DFT results

1. monoclinic LaRuPbSi (P2$_{1}$/m): DFT-r2SCAN unit cell volume 179.6 Å³, number of atoms in the cell 8
2. cubic BaSrGe$_{6}$ (Fm$\bar{3}$m): PET-MAD-S 1.6 (machine-learned potential) unit cell volume 748.8 Å³, number of atoms in the cell 32
3. rhombohedral NiFe (R$\bar{3}$m): SevenNet-l3i5 (machine-learned potential) unit cell volume (hexagonal axes, 6 atoms) 67.55 Å³
4. Fe4Al3Ge (Im-3m): DFT-PBEsol unit cell volume 182.3 Å³, number of formula units Z 2